Simulation summary

Crystal & Symmetry & Theory & Result \\
\hline
Pb6S5Te & C2/m & PBEsol & cell volume (24 atoms) 647.1 Å³ \\
GaAg3Te2I2 & No. 115 & r2SCAN+rVV10 & cell volume 257.9 Å³; number of atoms in the cell 8 \\
rock-salt InN & Fm-3m & revPBE & cell volume (Z = 4) 105.3 Å³ \\
Al4LaCsSi4 & No. 164 & r2SCAN & cell volume 487.0 Å³; number of atoms in the cell 20; volume per atom 24.35 Å³ \\
GaMg3 & No. 221 & r2SCAN & cell volume 80.28 Å³; number of atoms in the cell 4 \\
scandium tantalate & No. 109 & r2SCAN & cell volume (Z = 4) 284.6 Å³ \\
Ni2Y2Si & No. 71 & r2SCAN & cell volume 177.7 Å³; number of atoms in the cell 10; volume per atom 17.77 Å³ \\
Sn3As2S6 & No. 147 & MACE-MPA-0 (machine-learned potential) & cell volume (11 atoms) 291.8 Å³; volume per atom 26.53 Å³ \\
Al4Ga2Ca & No. 65 & r2SCAN & cell volume (Z = 2) 262.5 Å³ \\
HgRbCsTe & No. 129 & PBEsol & cell volume (8 atoms) 322.1 Å³ \\
Ag5F4I & No. 87 & HSE06 & cell volume 360.4 Å³; number of atoms in the cell 20; volume per atom 18.02 Å³ \\
Zn3Rb2S4 & No. 72 & r2SCAN+rVV10 & cell volume 842.8 Å³; number of formula units Z 4; volume per atom 23.41 Å³ \\
Mn2Ag4NaCl12 & No. 2 & r2SCAN+U+rVV10 & cell volume (19 atoms) 440.4 Å³ \\
SnCa & No. 63 & WC & cell volume (Z = 4) 236.5 Å³ \\
Be4Hg2S3Se3 & No. 156 & HSE06 & cell volume 230.7 Å³; number of formula units Z 1 \\
ordered InAs0.875Sb0.125 & No. 146 & LDA & cell volume (hexagonal axes) 1227 Å³; number of atoms in the cell 48 \\
Zn7Be5P8 & No. 115 & r2SCAN & cell volume (80 atoms) 1291 Å³ \\
InAlSSe2 & No. 9 & r2SCAN & cell volume 537.7 Å³; number of atoms in the cell 20 \\
ordered TlBr0.5Cl0.5 & No. 166 & r2SCAN+rVV10 & cell volume (hexagonal axes) 408.1 Å³; number of atoms in the cell 12; volume per atom 34.01 Å³ \\
NaNbO2 & P63/mmc & r2SCANh & cell volume (8 atoms) 86.40 Å³ \\
HgTe & F-43m & WC & cell volume 269.5 Å³; number of atoms in the cell 8 \\
Ga2Pd5Zr & No. 139 & r2SCAN & cell volume 243.4 Å³; number of formula units Z 2; volume per atom 15.21 Å³ \\
GaIn3SbAs3 & No. 38 & LDA & cell volume (16 atoms) 438.8 Å³; volume per atom 27.42 Å³ \\
Mo2Nb & No. 139 & r2SCAN & cell volume (Z = 2) 98.14 Å³; volume per atom 16.36 Å³ \\